Simulation summary

Zn3Mg3S2Te3Se (space group #8), +1% uniaxial strain along [010] by r²SCAN -> longest distance from Mg to its first shell of neighbours 2.788 Å, mean transverse strain -0.312 %